Simulation summary

| Compound | Theory | ρ_calc [g/cm³] | Cohesive energy per atom [eV per atom] | Total DOS at the Fermi energy [per eV per atom] | measured |
|---|---|---|---|---|---|
| delta-vanadium nitride | r2SCAN meta-GGA | 6.05 | 5.95 | 0.801 | density = 6.102 g/cm³ (B1 rock-salt, calculated from X-ray lattice constant), cohesive energy = 6.25 eV per atom (rock-salt) |